First-principles data

When Sc3PSe2 (C2/m, No. 12) is calculated with r²SCAN, the interband ε2 at 0.5 eV is 33, the interband ε2 at 0.75 eV is 16, the interband ε2 at 1 eV is 17, the interband ε2 at 1.25 eV is 8.9, the interband ε2 at 1.5 eV is 5.1 and the interband ε2 at 2 eV is 3.3.
When a-AsTe (atomic ratio As:Te = 33:67) is calculated with r2SCAN with HSE06's shift (remark: a learned potential made the glass), the optical constant n at 1550 nm is 4.596.
We ran r2SCAN+rVV10 on AgGaGeSe4 (I-4, No. 82) (at 600 K) and found that its lattice thermal conductivity along the a axis is 1.1 W m⁻¹ K⁻¹, its κph ∥ b is 1.1 W m⁻¹ K⁻¹ and its LTC along the c-axis is 1.2 W m⁻¹ K⁻¹.
When SrNiZn (C2/m) is calculated with r²SCAN, the formation enthalpy is -0.14 eV atom⁻¹.
When Sr3Th3NpN8 (R-3m, No. 166) is calculated with r2SCAN shifted to the HSE06 gap, the static refractive index n(0) is 2.47, the optical dielectric constant is 6.11, the real refractive index (589 nm) is 2.66, the Δn (long-wavelength limit) is 0.248, the double refraction for 589 nm light is 0.322 and the photon energy hν at the 1 per micron onset of direct absorption is 2.71 eV.
When Na2TlPSe4 (I-42m, No. 121) is calculated with GGA-PBEsol, the computed electronic band gap is 1.72 eV.
We ran HSE on Fe7ZnAl4 (P-3m1, No. 164) and found that its computed electronic band gap is 0.00 eV.
When PrB3O6 (C2/c, No. 15) is calculated with r2SCAN shifted to the HSE06 gap, the n (λ = 589 nm, E at 12° to c) is 1.70, the refractive index for 589 nm light polarised at an angle of 49° to the a-axis is 1.77 and the refractive index n along [010] at λ = 589 nm is 1.78.
We ran r²SCAN on Ru2Pt (I4/mmm, No. 139) (remark: metallic, and in good metals electrons carry most of the heat) and found that its electronic part of the thermal conductivity at 300 K derived from the electrical resistivity via the W–F law is 90 W m⁻¹ K⁻¹, its ratio of bulk to shear moduli (K/G) is 1.72, its P-wave velocity VP is 5.90 km s⁻¹, its transverse sound velocity is 3.38 km s⁻¹, its average sound velocity is 3.75 km s⁻¹, its Debye temperature TD is 462 K and its minimum lattice thermal conductivity is 1.2 W m⁻¹ K⁻¹.
We ran r²SCAN on SrSc2FeO6 (R-3) and found that its cell volume per atom is 12.5 Å3/atom.
We ran r²SCAN on Mn3Pd3Pt2 (Cmmm, No. 65) and found that its saturation magnetisation μ_0M_s is 0.41 T and its spin polarization at EF is -16 %.
When CaLaSeS (R3m) is calculated with r2SCAN+rVV10, the reflectivity at 450 nm is 10 %, the reflectivity at 550 nm is 14 %, the reflectivity at 633 nm is 11 % and the reflectivity at 650 nm is 9 %.
We ran r²SCAN on YCuS2(100) (Pnma, No. 62) (S termination above Y) and found that its E_surf is 0.62 J/m^2.
When Sr8PtAu (C2/m) is calculated with GGA-PBEsol, the D(E) averaged from about 0.4 eV below to about 0.4 eV above EF is 0.906 states/eV per atom, the G_Hill is 6.88 GPa, the Hill-averaged Young's modulus is 17.94 GPa, the largest normal-mode wavenumber at the simulation cell's Brillouin-zone center is 131.1 cm-1, the energy relative to the composition-weighted average of Sr4Pt and Sr4Au in their P2/m forms is -0.261 meV atom⁻¹ and the isotropic Poisson ratio (VRH) is 0.303.
When ordered Mg0.25Cd0.5Zn0.25Te (I-4, No. 82) is calculated with r2SCAN+rVV10 and r2SCAN, the piezoelectric stress coefficient e33 maximized over crystal orientation is 0.10 C/m2, the largest longitudinal piezoelectric charge coefficient is 2.2 pC/N, the highest shear-mode piezoelectric charge coefficient is 4.1 pC/N, the magnitude of the hydrostatic piezoelectric coefficient dh is 0.0 pC/N, the maximum longitudinal piezoelectric voltage coefficient is 26.2 mV m/N and the max. thickness-mode k² is 0.1 %.
We ran GGA-PBEsol on Si3Ge2Sn (I-4m2, No. 119) and found that its formation enthalpy is 0.07 eV atom⁻¹.